Calculated properties

Na4TlI5 (space group Immm), (001) surface, 11.5 Å film | r2SCAN | calculated Eg^dir: 3.325 eV
Hf4In5Mn2 (space group P2/m, No. 10) | r2SCAN | shear modulus μ: 55.3 GPa | modulus of elasticity: 138 GPa | Poisson ratio: 0.25 | crystallographic density Dx: 10.2 g/cm3 | bulk modulus B: 91.0 GPa | universal anisotropy factor AU: 0.49
Cs2O4P (space group P21/m, No. 11) | r²SCAN+rVV10 | conduction-band effective mass: 5.90 m_e
AgAlSSe (space group P3m1, No. 156) | PBEsol | B0: 79 GPa
FrPaTe5Zr (space group Pmma, No. 51) | r²SCAN+rVV10 | mean atomic volume: 35 Å^3/atom
BaAg3 (space group Pnma) | r2SCAN | reflectance at a wavelength of 450 nm: 56 % | reflectance at a wavelength of 550 nm: 59 % | reflectance at a wavelength of 633 nm: 61 % | reflectance at a wavelength of 650 nm: 60 %
tantalum monoboride (space group Cmcm, No. 63), conduction-band electrons | r²SCAN + spin-orbit coupling (remark: The undoped crystal's own electrons and holes change the coefficient by 10 μV/K or more up to 10²¹ per cm³ at 300 K, up to 10²¹ at 600 K and up to 10²¹ at 900 K, and the second set's often at heavier doping and lower temperature too. Those values hang on the overlap, and on giving electrons and holes the same relaxation time. r2SCAN can close a real gap. HSE06 gives these bands no gap) | thermoelectric power at 900 K and a carrier density of 1e+18 cm⁻³: -34 uV/K | thermoelectric power at 900 K and a carrier density of 1e+19 cm⁻³: -34 uV/K | thermoelectric power at 900 K and a carrier density of 1e+20 cm⁻³: -34 uV/K | thermoelectric power at 900 K and a carrier density of 1e+21 cm⁻³: -32 uV/K
BrTeU (space group Pmmn, No. 59) | r²SCAN+rVV10 | effective mass of holes in the a direction: 1.8 m_e
AlF9K3Na2 (space group P-3m1, No. 164) | r2SCAN | net spin moment: 0.1 μ_B/atom
magnesium silicon nitride (space group R-3m, No. 166) | PBEsol | formation energy from the elements: -1.1 eV atom⁻¹
potassium hypophosphite (space group C2/c, No. 15) | HSE06 | calculated energy gap: 6.8 eV
CsF6NaTh (space group P-3, No. 147) | r2SCAN | mean Cs Bader volume: 33.8 Å^3 | mean Na Bader volume: 8.9 Å^3 | mean Th Bader volume: 16.1 Å^3 | mean F Bader volume: 14.8 Å^3
Sc2SnTe4 (space group C2/m, No. 12) | r²SCAN + spin-orbit coupling (remark: The undoped crystal's own electrons and holes change the coefficient by 10 μV/K or more up to 10¹⁹ per cm³ at 300 K, up to 10²⁰ at 600 K and up to 10²⁰ at 900 K, and the second set's often at heavier doping and lower temperature too. Those values, of which some even have their sign reversed, hang on the gap, and on giving electrons and holes the same relaxation time. r2SCAN usually makes a gap too narrow. HSE06 gives these bands a gap of 0.27 eV) | undoped thermopower at 300 K with ∇T along the direction of best electrical conduction: -112 uV/K | undoped thermopower at 600 K with ∇T along the direction of best electrical conduction: -92 uV/K | undoped thermopower at 900 K with ∇T along the direction of best electrical conduction: -74 uV/K | Seebeck coeff. (intrinsic, 2nd most conductive direction, 300 K): -52 uV/K | Seebeck coeff. (intrinsic, 2nd most conductive direction, 600 K): -28 uV/K | Seebeck coeff. (intrinsic, 2nd most conductive direction, 900 K): -7 uV/K
ZnAl2SeS3 (space group Cm) | r2SCAN | mean bond length between the Al site and its 4 nearest neighbours: 2.305 Å
sapphire (alumina), substitutional C impurity at the O site | r²SCAN with HSE06 band edges (remark: further charges may be stable) | (+/0) donor level below the conduction band: 5.02 eV | (0/-) acceptor level above the valence band: 3.59 eV
GaRhSe3 (space group Pnma, No. 62), 600 K | r²SCAN+rVV10 | median group velocity of heat-carrying phonons along the direction of lowest thermal conductivity: 1.3 km s⁻¹ | median lifetime of phonons carrying heat along the worst-conducting direction: 40 ps
GaLu2Pt2 (space group C2/m, No. 12) | MACE-MPA-0 (machine-learned potential) | max. Γ phonon freq. (computed cell): 222.7 1/cm
Hf3NbZn12 (space group P4/mmm, No. 123) | r2SCAN | real part of the dielectric function at 633 nm: -2.2 | dielectric loss factor ε″ at 633 nm wavelength: 12
zinc oxide, interstitial Li | r²SCAN with HSE06 band edges | (+/0) donor level below the conduction band: 0.03 eV [experiment: ZnO (P63mc): defect level below the conduction band = 0.05 eV (for Li, donor, interstitial)]
Co (0001) on ZnAl2O4 (001) (spinel structure) | r²SCAN+rVV10 with HSE06 band edges | Ec − EF at the interface: 2.56 eV
Ba7Nb4O21Ti2 (space group R-3m, No. 166) | r2SCAN | E(VB) − E(VB−1): 0.00 eV
NiP2O6 (space group C2/c) | r²SCAN+U | B0: 77 GPa
NiO4Sr2 (space group R32, No. 155) | r²SCAN+U | mean atomic volume: 14 Å^3/atom
CaHMnP (space group P4/nmm, No. 129) | r²SCAN shifted to the HSE06 gap | calculated excess of the optical onset over the energy gap: 0.29 eV | photon energy hν at the 10 per micron onset of direct absorption: 2.10 eV | α_direct at λ = 589 nm: 10 per μm | η_max of an ideal 0.5 μm thick solar cell (direct transitions only): 23.6 %